First-principles data

compound & symmetry & system & functional & remark & result & experiment \\
\hline
AsCr₂K₂Se₆ & C2/m & - & r2SCAN+rVV10 & - & energy above hull (E_hull) 13 meV atom⁻¹; cohesive energy of the solid 3.47 eV/atom; D_calc 4.39 g/cc & - \\
robinsonite (Pb₄S₁₃Sb₆) & - & - & r2SCAN+rVV10 & - & theoretical bandgap energy 1.1 eV & - \\
Pd₂Si & P-62m & - & rev-vdW-DF2 & - & unit cell dimension a 6.489 Å; unit cell dimension c 3.514 Å & a = 6.49, c = 3.43 Å (C22) \\
CSbV₃ & Cmcm & - & r2SCAN & - & cell volume per atom 14 Å3/atom & - \\
amorphous Ti₁₆.₃La₆.₉Al₆.₂Nb₅.₂O₆₅.₃ & - & - & r2SCAN+rVV10 & a learned potential made the glass & material density 4.48 g/cc & - \\
Br₈Li₂NpPu & P-1 & - & r2SCAN+rVV10 & - & theoretical smallest direct band-gap energy Eg,dir 0.82 eV; theoretical Eg (with SOC) 0.66 eV & - \\
Au₂CoSn₄ & C2/m & - & r2SCAN & - & 5p orbital population per Sn atom (occupied states) 2.6; occupied Sn 5p band centre relative to EF -3.26 eV & - \\
IrMgO₆Sr & P312 & - & r2SCAN & - & 5d orbital population per Ir atom (occupied states) 5.6; occupied Ir 5d band centre relative to EF -6.56 eV; 2p orbital population per O atom (occupied states) 4.9; occupied O 2p band centre relative to EF -2.78 eV & - \\
In₅Se & C2/m & - & r2SCAN & - & incompressibility 33 GPa & - \\
GaPZr₂ & R-3m & - & PET-MAD-S 1.6 (machine-learned potential) & - & C44 91.41 GPa; Poisson's ratio (Hill) 0.339; speed of sound (longitudinal, polycrystalline) 5.266 km/s; polycrystalline transverse sound velocity 2.596 km/s; θD from elastic constants 322.3 K & - \\
AsCaRh & I4/mmm & - & r2SCAN & - & cell volume per atom 20 Å3/atom & - \\
Ba₄SnTe₅ & I4 & - & r2SCAN and r2SCAN+rVV10 & - & high-frequency relative permittivity 6.59; lattice contribution to the static dielectric constant 15.5; refractive index 2.57; Δn 0.064; reflectivity below the band gap 0.193; high-frequency polarizability α∞ 64.4 Å³ per formula unit & - \\
ZnSnP₂(100)/cubic CdS(100) interface, fit 2 & - & - & r2SCAN+rVV10 & - & minimum atom–atom separation across the interface 2.39 Å & - \\
Al₂CuFeRh₂Ti₂ & P-4m2 & - & r2SCAN & - & d ln μ/d ln V of the magnetic moment μ 4.72; inverse volume compressibility 168 GPa & - \\
C₂NbY & Pnma & - & r2SCAN & - & minimum Nb–C interatomic distance 2.14 Å; minimum Y–C interatomic distance 2.50 Å & - \\
Al₅La & P6/mmm & ISPIN = 1 & r2SCAN & - & ΔHf -0.3 eV/atom & - \\
SrTiN2 & P4/nmm & - & r2SCAN & - & highest polar LO phonon frequency 848 cm⁻¹ & - \\
NbTi & Cmmm & - & r2SCAN & the magnetic order is undecided & net spin moment 0.0 μB per atom & - \\
IrNi₃Y₂ & R-3m & - & rVV10 & - & theoretical bandgap energy 0.0 eV & - \\
NiPtSn₂ & P-3m1 & - & LDA & - & mean density of states in a window of roughly ±0.2 eV centred on EF 0.419 states/eV per atom; average Fermi velocity 8.407 10⁵ m/s & - \\
CaCu₂Sb₂ & P4/nmm & 121Sb Mössbauer parameters & r2SCAN & - & average isomer shift relative to InSb 0.31 mm/s & - \\
Ga₆Zn₇ & R-3m & - & r2SCAN & - & ωp 7.64 eV; root-mean-square Fermi velocity 10.8 ×10⁵ m/s; λ × ρ0 9.88 ×10⁻¹⁶ Ω m²; lowest plasma frequency ωp 6.94 eV; max. plasma freq. 7.96 eV; ρλ product along the best axis 9.17 ×10⁻¹⁶ Ω m² & - \\
Cu₇Rh & Fm-3m & -1% isotropic strain within the (001) plane & LDA & - & theoretical bandgap energy 0.0 eV & - \\
Ge(111)–YGe interface & - & - & r2SCAN with HSE06 band edges & - & electron Schottky barrier 0.470 eV; hole Schottky barrier 0.182 eV & - \\
Ga4TeSe2S & Pm & - & LDA & - & directional harmonic mean hole mass ⟨1/mh*⟩⁻¹ 0.223 m_0 & - \\
(103)-oriented Au₂Cd₅Sr surface & Immm & - & r2SCAN & - & surface formation energy 0.6 J/m² & - \\
Cu₂Ga₂S₃Se & C2 & - & r2SCAN & - & copper electric field gradient (Vzz) 1.61 ×10²¹ V/m²; ηQ(Cu) 0.31; magnitude of the Cu quadrupole coupling constant 8.56 MHz; highest pure quadrupole resonance frequency of copper 4.35 MHz; gallium electric field gradient (Vzz) -0.45 ×10²¹ V/m²; ηQ(Ga) 0.74 & - \\
F₈Mn₃Zn & C222 & - & r2SCAN+U & - & elastic shear modulus 17.3 GPa; elastic modulus 46.5 GPa; Poisson's ratio (μ) 0.34; D_calc 3.63 g/cc; inverse volume compressibility 47.3 GPa; elastic anisotropy (universal index) 1.1 & - \\
Al₂S₄Yb & Cccm & evaluated at temperature T = 600 K & r2SCAN & - & wavenumber below which vibrational modes carry 50% of the heat current 120 cm⁻¹; wavenumber below which vibrational modes carry 90% of the heat current 317 cm⁻¹ & - \\
Br₆Li₂RbSb & R-3 & -0.8% isotropic strain within the (0001) plane & HSE06 & - & theoretical bandgap energy 3.7 eV & - \\
As₂Cs₂O₆Sn & P-3m1 & evaluated at temperature T = 600 K & r2SCAN & - & frequency below which phonons contribute 50% of κL in 100 nm grains 103 cm⁻¹; frequency below which phonons contribute 90% of κL in 100 nm grains 415 cm⁻¹ & - \\
IrLu₃O₇ & P2₁/m & - & r2SCAN & - & cell volume per atom 12 Å3/atom & - \\